Calculated properties

Task: estimate the r2SCAN meta-GGA result for Zr6N5 (C2/m).
Answer: superconducting gap Δ 0.65 meV, relative variation of the superconducting energy gap Δ 43 %, London magnetic penetration depth 65 nm, superconducting coherence length 91 nm, phonon-enhanced Sommerfeld coefficient 15 mJ/(K² mol of formula units) and N(E_F) for both spins 0.36 per eV per atom

Task: estimate the r2SCAN meta-GGA result for Th3P4-type La₃S₄.
Answer: superconducting gap Δ 3.1 meV, relative variation of the superconducting energy gap Δ 14 %, London magnetic penetration depth 150 nm, superconducting coherence length 4.9 nm, phonon-enhanced Sommerfeld coefficient 49 mJ/(K² mol of formula units) and N(E_F) for both spins 1.14 per eV per atom

Q: What does PBEsol+SOC give for PtGe₂ (#58)?
A: The superconducting gap Δ is 0.023 meV, the London magnetic penetration depth is 59 nm, the superconducting coherence length is 3800 nm, the phonon-enhanced Sommerfeld coefficient is 3.1 mJ/(K² mol of formula units), the N(E_F) for both spins is 0.32 per eV per atom and the unscreened plasma energy ħω_pl is 3.9 eV.

Task: estimate the r2SCAN meta-GGA result for Zr₃C (#166).
Answer: superconducting gap Δ 0.50 meV, relative variation of the superconducting energy gap Δ 130 %, London magnetic penetration depth 73 nm, superconducting coherence length 83 nm, phonon-enhanced Sommerfeld coefficient 12 mJ/(K² mol of formula units) and N(E_F) for both spins 0.79 per eV per atom